First-principles data

## Ba2ZrSnO6 (Fm-3m)
MACE-MPA-0 (machine-learned potential) results
unit cell volume (40 atoms): 600.0 Å³

## BaPt2As (Fddd)
PET-MAD-S 1.6 (machine-learned potential) results
unit cell volume (Z = 8): 895.2 Å³

## Co-Ag-Al compound CoAg3Al4 (C222)
DFT-PBEsol results
cell volume V (16 atoms): 238.8 Å³

## Eu-Rh compound Eu5Rh2 (C2/c)
DFT (r2SCAN) results
cell volume V: 824.9 Å³
number of formula units Z: 4

## iron palladium (Pm-3m)
DFT-PBEsol results
remark: not the ground state
unit cell volume: 27.02 Å³
number of atoms in the cell: 2

## Rh-Pt compound Rh5Pt (Cmmm)
DFT (r2SCAN) results
conventional cell volume (Z = 2): 167.8 Å³

## Au-Ga-Sn compound AuGaSn (F-43m)
rev-vdW-DF2 results
cell volume (Z = 4): 271.4 Å³

## Ta-Rh-Zn compound TaRh2Zn (Fm-3m)
DFT-PBEsol results
unit cell volume: 230.3 Å³
number of formula units Z: 4
volume per atom: 14.40 Å³

## tantalum niobium nitride Ta2NbN3 (Ima2)
DFT (LDA) results
unit cell volume: 264.8 Å³
number of atoms in the cell: 24

## U-Zr-Tc compound UZr3Tc4 (Pmmm)
DFT (r2SCAN) results
unit-cell volume: 143.0 Å³
number of atoms in the cell: 8

## scandium niobium phosphide ScNbP2 (R3m)
SCAN results
cell volume (hexagonal axes, 12 atoms): 206.0 Å³
volume per atom: 17.16 Å³

## cesium silver zinc telluride CsAgZnTe2 (I-4m2)
r2SCAN+rVV10 results
cell volume: 312.3 Å³
number of atoms in the cell: 10
volume per atom: 31.23 Å³